tetragonal Ba2MnPt4Sn3 [P-4m2, #115] | r2SCAN | computed SOC-corrected band gap: 0.00 eV